DFT results

According to r2SCAN+rVV10, Ag2TeSe2 (#12) has an unscreened free-carrier plasma energy ħω_p of 3.19 eV, a minimum Drude plasma frequency over polarization directions of 1.92 eV, a lowest plasmon excitation energy of 13.93 eV, a solar absorptivity of the opaque material of 57 % and a hyperbolic bandwidth of 0.00 eV.
At the LDA level, CsCl-type TiCo (ε_biax = +2% in the (110) plane) shows a net magnetization of 0.00 μB per atom.
According to r2SCAN+rVV10, the (130) surface of Cs2SiAs2 (Ibam) (ending in Cs over As and CsAs) has an energy separation of unfilled surface states below the conduction-band bottom of 0.30 eV and a direction-averaged surface stress (tensile positive) of 0.2 N/m.
At the r2SCAN+rVV10 level, ordered BaSe0.25S0.75 (#10) shows a highest phonon frequency ω_max of 262 1/cm, a frequency of the highest longitudinal optical (LO) mode at the Γ point of 262 1/cm, a phonon band centre of 126 1/cm, a Debye temp. (from avg. phonon frequency) of 242 K, a widest phononic band gap of 0 1/cm and a zero-point energy correction of 23.5 meV/atom.
At the r2SCAN + spin-orbit coupling level, electrons in the conduction band of calcium indate (CaIn2O4) (#63) shows a 600 K Seebeck coefficient when doped to 1e+18 carriers per cubic centimeter of -414 uV/K, a 600 K Seebeck coefficient when doped to 1e+19 carriers per cubic centimeter of -223 uV/K and a 600 K Seebeck coefficient when doped to 1e+20 carriers per cubic centimeter of -76 uV/K.
According to r2SCAN+rVV10, LiTlInCl6 (P312) has a magnitude of the Tl spin magnetic moment with spin-orbit coupling of 0.19 μ_B.
At the HSE06 level, Ca2HfO4 (#91) shows a computed bandgap of 5.94 eV.
At the r2SCAN level, Sc3Zn7Ga4 (#12) shows an unscreened free-carrier plasma energy ħω_p of 3.50 eV, a minimum Drude plasma frequency over polarization directions of 2.92 eV, a lowest plasmon excitation energy of 13.89 eV, a solar absorptivity of the opaque material of 40 %, a visible light transmission (VLT) through a 10 nm film of 18 % and a hyperbolic bandwidth of 0.00 eV.
According to PBEsol+DMFT at 600 K with a fixed double counting, paramagnetic, Ti2MoFe6 (#189) has a PM-state E_gap (DMFT) of 0.0 eV, a DMFT mass renormalization of 1.87, a γ per formula unit (DMFT) of 72.1 mJ/(mol K²), a largest DMFT instantaneous local moment m_inst along the spin quantisation axis of 2.01 μ_B and a maximum persistent local magnetic moment along one axis in the paramagnetic state (DMFT) of 0.86 μ_B.
At the HSE06 level, Ca4Pu3RuN8 (R-3m) shows a computed bandgap of 0.00 eV.
At the r2SCAN+rVV10 shifted to the HSE06 gap level, Rb3BiCl6 (#14) shows a n at 589 nm along the indicatrix axis 3° from the crystallographic c axis of 1.77, a refractive index n for 589 nm light polarised nearly normal to the b–c plane of 1.78 and a refractive index n_b at 589 nm of 1.78.
At the r2SCAN+rVV10 level, CsYMgSe3 (#63) shows a hull distance of 12 meV/atom, a cohesive energy of 4.35 eV/atom and a D_calc of 4.32 g cm⁻³.
According to r2SCAN, Na2MgAlF7 (#74) has a pressure coefficient of the band gap dE_g/dP of 84.6 meV/GPa, a computed derivative of the band gap with respect to ln V of -6.03 eV, a computed direct band gap deformation potential ∂E_g,dir/∂ln V of -6.68 eV and a bulk modulus under hydrostatic loading of 71.2 GPa.
According to r2SCAN+SOC, substitutional I on the S site (IS) (next to 4 Hg) in Hg3ZnS2Se2 (#25) (1 of 8 replaced) (remark: doubtful: it includes the strain energy of another functional's geometry) has a ΔE_sub of 0.36 eV.
At the r2SCAN+rVV10 level, OsC6N4H8Cl4 (#2) shows an elastic constant C45 of -1.4 GPa, an elastic constant C46 of -0.3 GPa and an elastic constant C56 of -1.1 GPa.
At the r2SCAN level, the (001) surface of NaSrTa2O6 (Cmmm) (slab: large) shows an adsorption energy E_ads of F at the r2SCAN level of -3.091 eV.